Calculated properties

Within DFT (r2SCAN), La2Ir4ZnGe3 [P-4m2] is found to have an energy above hull (E$_{hull}$) of 0.0 meV/atom, a cohesive energy E$_{c}$ of 5.77 eV/atom, a DOS at the Fermi level of 0.61 per eV per atom, a γ$_{bare}$ of 14.3 mJ/(mol K²), a density ρ of 11.86 g/cm3 and a ΔE$_{f}$ with SOC of -0.806 eV/atom.

Within DFT (r2SCAN), MgZr$_{3}$Mn$_{2}$ [P4/mmm, #123] is found to have an energy above hull (E$_{hull}$) of 86 meV/atom, a cohesive energy E$_{c}$ of 4.21 eV/atom, a DOS at the Fermi level of 0.72 per eV per atom, a γ$_{bare}$ of 10.14 mJ/(mol K²) and a density ρ of 5.54 g/cm3.

V$_{2}$Cr$_{2}$Al [C2/m, #12] was studied in DFT (r2SCAN), where its energy above hull (E$_{hull}$) equals 111 meV/atom, its cohesive energy E$_{c}$ equals 4.06 eV/atom, its DOS at the Fermi level equals 0.09 per eV per atom, its γ$_{bare}$ equals 1.10 mJ/(mol K²) and its density ρ equals 5.61 g/cm3.

Y$_{2}$Fe$_{3}$Rh$_{2}$B$_{4}$ [Fmmm, #69] was studied in DFT (r2SCAN), where its energy above hull (E$_{hull}$) equals 95 meV/atom, its cohesive energy E$_{c}$ equals 5.74 eV/atom, its DOS at the Fermi level equals 0.15 per eV per atom, its γ$_{bare}$ equals 3.8 mJ/(mol K²) and its density ρ equals 7.32 g/cm3.